First-principles data

Compound & Symmetry & System & Method & Remark & Result \\
\hline
Y$_3$Mg$_3$RhAl$_2$ & P$\bar{6}$2m & - & DFT-r2SCAN & - & E$_{form}$ -0.42 eV/atom \\
cubic lanthanum chromium oxide & - & - & DFT-r2SCAN & - & mean atomic spin moment of chromium including its induced spin density 2.91 μ_B \\
Pd$_6$Ga$_2$As & P$\bar{6}$2m & - & DFT-r2SCAN & - & calculated band gap 0.00 eV \\
dipotassium sodium citrate & P$\bar{1}$ & point defect N$_\text{O}$, Wyckoff position 2i (0.41, 0.09, 0.2) & r2SCAN+rVV10 with HSE06 band edges & - & emission FWHM at room temperature for hole capture in charge state -1 0.69 eV \\
NbNiRh2 & P4/mmm & - & DFT-r2SCAN & - & E$_{form}$ -0.48 eV/atom \\
YNi$_3$Rh$_2$ & Cmmm & - & DFT-r2SCAN & - & CIELAB lightness L* 85; CIE 1976 a* coordinate 0.00; CIE b* 3; chroma (C*$_{ab}$) 3 \\
ZrSiO4 & I41/amd & Gd on Zr's site & r2SCAN with HSE06 band edges & further charges may be stable & non-4f unpaired-electron count for net charge 0 1; non-4f unpaired-electron count for net charge -1 0.00 \\
Mn5Ir & Amm2 & - & DFT-r2SCAN & - & average Bader charge of Mn 0.33 e; average Bader charge of Ir -1.66 e \\